Calculated properties

MoSi in P2$_1$3, no. 198 / DFT (r2SCAN) / absorption of a small sphere in water (400 to 700 nm) 10 μm²/μm³ / absorption of a small sphere in water (700 to 1350 nm) 7.3 μm²/μm³
Co$_3$Cu in R$\bar{3}$m, no. 166 / DFT (r2SCAN) / bulk modulus 200 GPa
LaUO2(CN2) in Cm / DFT (r2SCAN) / electron effective mass 1.90 electron masses
HfSi$_3$ in Cmcm, no. 63 / DFT (r2SCAN) / density 6.29 g/cm³ / energy above competing phases 205 meV/atom / cohesive energy 5.32 eV/atom / states at Fermi level 0.27 per eV per atom
Ca2Pd2Bi in Immm / DFT (r2SCAN) / shear modulus 21.1 GPa / Young's modulus 57.3 GPa / Poisson ratio 0.36 / density 7.09 g/cm³ / hydrostatic bulk modulus 64.3 GPa / universal anisotropy index 2.0
SrCa$_3$IrO$_6$ in C2, no. 5, Mössbauer hyperfine parameters of 193Ir / DFT (r2SCAN) / isomer shift against Ir metal (Ir) -0.77 mm/s
LiCu$_2$Si in Fm$\bar{3}$m, no. 225 / DFT (r2SCAN) / elastic constant (C11) 155 GPa / elastic constant (C12) 98.2 GPa / elastic constant (C44) 107 GPa
ordered Cd$_{0.5}$Zn$_{0.5}$Se in Cm, no. 8, temp. 300 K / r2SCAN+rVV10 / lattice thermal conductivity 4.9 W/(m K) / isotopically pure lattice thermal conductivity 5.0 W/(m K) / lattice thermal conductivity in 100 nm grains 2.7 W/(m K) / lattice thermal diffusivity 3.1 mm²/s / isochoric heat capacity 1.57 MJ/(m³ K) / heat capacity weighted anharmonic linewidth percent of frequency 2.0
ThV2O7·2H2O in P-1 / DFT (r2SCAN) / elastic constant (C24) 12.3 GPa / elastic constant (C25) 0.2 GPa / elastic constant (C26) -0.6 GPa / elastic constant (C34) 17.6 GPa / elastic constant (C35) -2.8 GPa / elastic constant (C36) -3.6 GPa
amorphous Y55Hf20Zr20Si5 oxide / r2SCAN+rVV10 (remark: a learned potential made the glass) / harmonic heat capacity (100 K) 0.168 J/(g K) / harmonic heat capacity (150 K) 0.255 J/(g K) / harmonic heat capacity (200 K) 0.320 J/(g K) / harmonic heat capacity (250 K) 0.367 J/(g K) / harmonic heat capacity (300 K) 0.401 J/(g K) / harmonic heat capacity (400 K) 0.443 J/(g K)
AuAsSe in Pca2$_1$, no. 29 / rev-vdW-DF2 / formation energy 0.0 eV per atom
YMg$_2$Pd$_4$In in R$\bar{3}$m, no. 166 / DFT (r2SCAN) / reflectance (450 nm) 42 % / reflectance (550 nm) 57 % / reflectance (633 nm) 66 % / reflectance (650 nm) 67 %
PdTe5 in P2/m / hybrid DFT (HSE06) / theoretical band gap with spin-orbit coupling 0.00 eV
C5H11N2O5P in P-1 / r2SCAN+rVV10 / nearest neighbours (H–O) 0.99 Å / nearest neighbours (H–N) 1.02 Å / nearest neighbours (C–H) 1.08 Å / nearest neighbours (C–N) 1.33 Å / nearest neighbours (P–O) 1.51 Å
Cu2GaAlSe4 in I-4, (110) surface / DFT (r2SCAN) / surface energy 0.5 J/m²
Cu3Au-type CrPt$_3$, biaxially strained by +1.5% in the (110) plane / DFT-PBEsol / density of states within about 0.2 eV of the Fermi level 1.216 states/eV per atom / mean Fermi velocity 2.911 10⁵ m/s / spin polarisation near the Fermi level 58.19 % / largest spin moment on one atom 2.712 μB / energy relative to the unstrained cell 9.335 meV/atom / mean in-plane stress, positive in tension 6.795 GPa; vs observed: unstrained CrPt3 (Pm-3m): ordered moment = 2.22 μB (for Cr, 300 K, ordered alloy)